DFT results

In6MoO12 in #148
functional: r²SCAN
bulk elastic modulus: 172 GPa